Calculated properties

r2SCAN run on La3Mg7Ge4 in C2/m finished: 5d-projected local density of states at the Fermi level per eV per lanthanum atom = 0.90, 4f-projected local density of states at the Fermi level per eV per lanthanum atom = 0.053, 4s-projected local density of states at the Fermi level per eV per germanium atom = 0.016, 4p-projected local density of states at the Fermi level per eV per germanium atom = 0.085
r2SCAN run on InAg2Ca4 in P63/mmc finished: 3d-projected local density of states at the Fermi level per eV per calcium atom = 0.62, 4d-projected local density of states at the Fermi level per eV per silver atom = 0.026, 5s-projected local density of states at the Fermi level per eV per indium atom = 0.034, 5p-projected local density of states at the Fermi level per eV per indium atom = 0.55
r2SCAN run on Pu3PaNa4S8 in R-3m finished: 6d-projected local density of states at the Fermi level per eV per protactinium atom = 0.18, 5f-projected local density of states at the Fermi level per eV per protactinium atom = 1.12, 6d-projected local density of states at the Fermi level per eV per plutonium atom = 0.23, 5f-projected local density of states at the Fermi level per eV per plutonium atom = 2.60, 3p-projected local density of states at the Fermi level per eV per sulfur atom = 0.022
r2SCAN run on PtNbTiHf in P4mm finished: 5d-projected local density of states at the Fermi level per eV per hafnium atom = 0.61, 3d-projected local density of states at the Fermi level per eV per titanium atom = 0.95, 4d-projected local density of states at the Fermi level per eV per niobium atom = 0.93, 5d-projected local density of states at the Fermi level per eV per platinum atom = 0.18